Calculated properties

Y5SnBi4 (space group I4/m, No. 87) | r2SCAN+rVV10 | interband ε2 (3 eV) 11 | interband ε2 (5 eV) 8.2
Ag2InGaSe4 (space group I-42m) | DFT (r2SCAN) | lattice thermal conductivity in its best direction at 300 K by the Boltzmann equation in r2SCAN 1.09 W/(m K)
LaNi4Sn (space group Cmmm, No. 65) | DFT (r2SCAN) | reflectance (450 nm) 50 % | reflectance (550 nm) 57 % | reflectance (633 nm) 63 % | reflectance (650 nm) 63 %
C10H9Mo2N3O8 (space group P-1) | r2SCAN+rVV10 | gap slope with pressure -159 meV/GPa | calculated gap slope with log volume 3.06 eV | hydrostatic bulk modulus 19.3 GPa
Zr4NiGa (space group I422, No. 97) | DFT (r2SCAN) | field gradient Vzz (Zr) -8.08 ×10²¹ V/m² | field gradient's asymmetry (Zr) 0.09 | quadrupole coupling size (Zr) 34.4 MHz | highest NQR line (Zr) 10.3 MHz | field gradient Vzz (Ga) 5.74 ×10²¹ V/m² | field gradient's asymmetry (Ga) 0.00
Ba2SnWS6 (space group Pmn2_1, No. 31) | SevenNet-l3i5 (machine-learned potential) (remark: doubtful: it relaxed to a cell whose proportions differ from the given one's by over 8%; without LO-TO splitting) | top optical phonon 331 cm⁻¹
Zr2NbPd (space group P4/mmm, No. 123) | DFT (r2SCAN) | volume 19.3 Å³ per atom
WNi2Rh (space group I-4m2, No. 119) | DFT (r2SCAN) | states at the Fermi level 0.63 per eV per atom